First-principles data

At the HSE06 level, KTl<sub>2</sub>AlF<sub>6</sub> (space group Fm-3m) shows a calculated band gap of 5.86 eV.

According to B3LYP, K2CdGeSe2S2 (space group C2) has a calculated band gap of 3.65 eV.